Computed values

At the DFT-LDA level, tetragonal Cs1 K1 Mg1 Se2 in P-4m2, no. 115 shows a volume of the unit cell of 160.4 Å³, a number of formula units Z of 1 and a volume per atom of 32.07 Å³.
At the DFT (PBE) level, monoclinic O1 Sb2 Si1 Ti1 in Cm, no. 8 shows a volume of the unit cell (Z = 2) of 222.9 Å³ and a volume per atom of 22.29 Å³.
At the r2SCAN meta-GGA level, triclinic As1 P3 Se2 Te2 Zr4 in P1, no. 1 shows a unit cell volume (Z = 1) of 250.8 Å³.
According to HSE12s, NiWF6 in R-3 has a unit-cell volume (hexagonal axes, 24 atoms) of 329.1 Å³.
At the SevenNet-l3i5 (machine-learned potential) level, orthorhombic Al1 Pd1 in Pnma, no. 62 shows a volume of the unit cell (Z = 4) of 117.1 Å³ and a volume per atom of 14.63 Å³.
At the HSE06 hybrid DFT level, hexagonal F6 Lu1 Y1 in P-6, no. 174 shows a unit cell volume of 105.4 Å³ and a number of formula units Z of 1.
At the DFT (PBEsol) level, α-trisilicon tetranitride shows a volume of the conventional unit cell (28 atoms) of 294.9 Å³.
At the r2SCAN meta-GGA level, ScGa3S6 in R3 shows a conventional cell volume (hexagonal axes) of 570.9 Å³ and a number of formula units Z of 3.